First-principles data

At the r2SCAN level, MgAuGa (P-62m) shows a net magnetic moment of 0.00 μB per formula unit.
According to HSEsol, FeCo2Pd (P3m1) (remark: another spin order may be lower) has a net magnetic moment of 7.62 μB per formula unit.
According to PBE, Zn3Mn (P4/mmm, no. 123) has a net magnetic moment of 0.00 μB per formula unit.
According to r2SCAN+U, V4CaO9 (P4/n, no. 85) (remark: the magnetic order is undecided) has a net magnetic moment of 0.00 μB per formula unit.
According to r2SCAN, SnW3 (Pm-3n, no. 223) has a net magnetic moment of 0.00 μB per formula unit.
At the HSE06 level, InHg2CuSe4 (I-4, no. 82) shows a net magnetic moment of 0.00 μB per formula unit.
At the r2SCAN+rVV10 level, Ge2TeS6 (Cmmm) shows a net magnetic moment of 0.00 μB per formula unit.
According to PBE+U, V4Pd2O9F2 (C2/m, no. 12) (remark: another spin order may be lower) has a net magnetic moment of 3.47 μB per formula unit.
According to r2SCAN+rVV10, TaNb2S6 (P-31m) has a net magnetic moment of 0.00 μB per formula unit.
At the r2SCAN level, Fe10YGe2 (I4/mmm, no. 139) shows a net magnetic moment of 26.01 μB per formula unit.
According to r2SCAN+rVV10, Nb3TeI2Br2Cl3 (Cm, no. 8) has a net magnetic moment of 0.00 μB per formula unit.
At the r2SCAN level, Hg5Pd5Mg2Te2 (Cmcm, no. 63) shows a net magnetic moment of 0.00 μB per formula unit.
At the r2SCAN level, Tl2KCsCl4 (I4mm, no. 107) shows a net magnetic moment of 0.00 μB per formula unit.
According to r2SCAN+rVV10, Ge9Te2 (P-4m2, no. 115) has a net magnetic moment of 0.00 μB per formula unit.
At the r2SCAN+rVV10 level, AlKHF3 (P4bm, no. 100) shows a net magnetic moment of 0.00 μB per formula unit.
At the r2SCAN+rVV10 level, lanthanum(III) sulfide (La2S3) (P-4m2, no. 115) shows a net magnetic moment of 0.00 μB per formula unit.
At the r2SCAN level, Sn2InK (P2_12_12_1, no. 19) shows a net magnetic moment of 0.00 μB per formula unit.
According to PBEsol, NiMn5Pd2Pt4Fe4 (P2/m, no. 10) (remark: not the ground state) has a net magnetic moment of 29.54 μB per formula unit.
According to r2SCAN, RuB (F-43m) has a net magnetic moment of 0.91 μB per formula unit.
According to r2SCAN, TiV5Ga2 (P42/mcm) has a net magnetic moment of 0.00 μB per formula unit.
At the r2SCAN level, Mn2Pb7Si6O21 (R32, no. 155) shows a net magnetic moment of 0.00 μB per formula unit.
According to r2SCAN+rVV10, Nb4Tl4O13 (R3m, no. 160) has a net magnetic moment of 2.00 μB per formula unit.
At the r2SCAN level, Fe5Ni3 (Cmmm) shows a net magnetic moment of 16.50 μB per formula unit.
At the HSE06 level, MoFe2O6 (R3m, no. 160) shows a net magnetic moment of 0.00 μB per formula unit.
According to r2SCAN, Zn3Pt2La3 (Cmcm, no. 63) has a net magnetic moment of 0.00 μB per formula unit.
At the r2SCAN+rVV10 level, Cu4BaKAs4 (Cmmm, no. 65) shows a net magnetic moment of 0.00 μB per formula unit.
At the r2SCAN+D4 level, chalcostibite copper antimony disulfide shows a net magnetic moment of 0.00 μB per formula unit.
According to PBE+U, SnNi6O8 (Cc, no. 9) has a net magnetic moment of 0.00 μB per formula unit.
At the r2SCAN+rVV10 level, W2Ag3Na3O6F6 (R-3, no. 148) shows a net magnetic moment of 0.00 μB per formula unit.
At the HSE06 level, Pb2ScOsO6 (R3) (remark: the magnetic order is undecided) shows a net magnetic moment of 0.00 μB per formula unit.
At the TASK level, WMnP2 (P6_3/mmc, no. 194) (remark: other calculations of this phase find no net moment) shows a net magnetic moment of 2.52 μB per formula unit.
According to r2SCAN0, Sr4Ca11ZnO16 (I4/mmm) has a net magnetic moment of 0.00 μB per formula unit.